At the r2SCAN meta-GGA level, YIr12B6 (R-3m) shows a volume-specific absorption cross-section σ_abs/V of a small sphere in H₂O (400–700 nm) of 11 μm²/μm³ and a volume-specific absorption cross-section σ_abs/V of a small sphere in H₂O (700–1350 nm) of 4.0 μm²/μm³.
At the r2SCAN meta-GGA level, Mo2Fe3Ge (R-3m) shows a volume-specific absorption cross-section σ_abs/V of a small sphere in H₂O (400–700 nm) of 11 μm²/μm³ and a volume-specific absorption cross-section σ_abs/V of a small sphere in H₂O (700–1350 nm) of 4.1 μm²/μm³.
At the r2SCAN+rVV10 level, La3YBi4 (Cmmm) shows a volume-specific absorption cross-section σ_abs/V of a small sphere in H₂O (400–700 nm) of 11 μm²/μm³ and a volume-specific absorption cross-section σ_abs/V of a small sphere in H₂O (700–1350 nm) of 4.5 μm²/μm³.
According to r2SCAN meta-GGA, Zr2NiPd3Al2 (P3m1) has a volume-specific absorption cross-section σ_abs/V of a small sphere in H₂O (400–700 nm) of 12 μm²/μm³ and a volume-specific absorption cross-section σ_abs/V of a small sphere in H₂O (700–1350 nm) of 8.5 μm²/μm³.